DFT results

With DFT (r2SCAN), we obtain for tetragonal Al2RhNi8Nb (space group P4/mmm, no. 123) a worst-axis ρ_0λ of 19.8 ×10⁻¹⁶ Ω m² and a current spin polarisation P of -4 %. Calculations on chalcopyrite beryllium silicon nitride (at 2.5 GPa) with DFT (r2SCAN) yield a volumetric strain of -1.033 %. With DFT (r2SCAN), we obtain for inverse spinel dizinc stannate (space group Imma, no. 74) an elongation of the equilibrium crystal shape of 1.051, an equilibrium morphology flatness of 1.24, a dominant facet family's share of the equilibrium crystal shape (ECS) area of 25 %, a mean specific surface energy of the Wulff polyhedron of 1.29 J/m2, an E_f of a 5 nm nanoparticle of -1.598 eV per atom and a sphericity Ψ of the equilibrium particle shape of 0.94. Calculations on cubic Ti4Pd3CaO12 (space group Im-3, no. 204) with DFT (r2SCAN) yield a ρ_calc of 5.86 g cm⁻³, a ΔE vs. competing phases of 80 meV atom⁻¹ and an E_coh of 5.82 eV per atom. With RPBE, we obtain for the (120) surface of Y2Ni5Cu5 (space group Pmmm) (no spin) a γ_surf of 1.39 J/m2. With r²SCAN+rVV10, we obtain for the (001) surface of CaBiS2F (space group P4/nmm) (ending in S over Bi) a theoretical E_gap at the surface of 0.81 eV. Calculations on orthorhombic Mg3Ba2 (space group Fdd2, no. 43) with DFT (r2SCAN) yield a Ba 5d contribution to N(E_F) in states per eV per Ba atom of 1.27. With DFT (r2SCAN), we obtain for Ga3AlNAs3 (space group Cm) (remark: without LO-TO splitting) a top zone-centre optical mode of 616 cm-1. Calculations on an As_P center in monoclinic Sn2Zn2As3P (space group C2, no. 5) (under the most favorable growth conditions for the defect) with r²SCAN+rVV10 with HSE06 band edges yield an E_f(q = 0, E_F = E_VBM) of -0.01 eV. Calculations on a Te_Hf center in glassy Hf0.3333O0.6667 (averaged over sites) with hybrid DFT (HSE06) (remark: this method missed its lab check; a learned potential made the glass) yield a vertical defect level above E_v, charge state 0 to +1 of 0.49 eV, a vertical trap depth below the conduction band edge for q = 0 → +1 of 5.13 eV, a vertical defect level above E_v, charge state -1 to 0 of 2.15 eV and a vertical trap depth below the conduction band edge for q = -1 → 0 of 3.47 eV. With DFT-PBEsol, we obtain for rhombohedral RhCo4Ti3 (space group R-3m, no. 166) a lowest zone-centre optic mode frequency (negative when imaginary) of 121.4 cm-1. Calculations on orthorhombic Ir5Nb3 (space group Cmmm, no. 65) with DFT (r2SCAN) yield a magnetic moment per atom of 0.00 Bohr magnetons per atom. With r²SCAN+D3, we obtain for VNaSi2O6 pyroxene an E_f of -2.86 eV per atom. Calculations on p-type transport in orthorhombic HfCa2O4 (space group Pbam, no. 55) with HSE06 + spin-orbit coupling yield a max. power factor/τ (T = 300 K) of 12 ×10¹⁰ W/(m K² s), a max. power factor/τ (T = 600 K) of 22 ×10¹⁰ W/(m K² s) and a max. power factor/τ (T = 900 K) of 27 ×10¹⁰ W/(m K² s). With r²SCAN+rVV10 with HSE06 band edges, we obtain for a Se_i center in rhombohedral Mg4TeSe3 (space group R3m, no. 160) (under the most favorable growth conditions for the defect) (remark: further charges may be stable) an E_f(q = 0, E_F = E_VBM) of 2.19 eV, an E_f(q = -1, E_F = E_VBM) of 4.18 eV and an E_f(q = -2, E_F = E_VBM) of 6.23 eV. With DFT (r2SCAN), we obtain for tetragonal Ru4Ti2CsAs2 (space group I4/mmm, no. 139) a theoretical band gap of 0.00 eV.